Calculated properties

Q: What does harmonic phonons (r²SCAN+U, with PBE+U's Born charges) give for LiNiF3 in Imm2?
A: The ratio of upper to lower edge of the lowest phonon band gap (r2SCAN+U, 1 if no gap) is 1, the phonon zero-point energy E_ZP from r2SCAN with a Hubbard U correction is 55.1 meV atom⁻¹, the phonon entropy at 298 K calculated with r²SCAN+U is 103.5 J/(mol K) and the phonon heat capacity at 298 K in the harmonic approximation (r2SCAN+U) is 104.0 J/(mol K).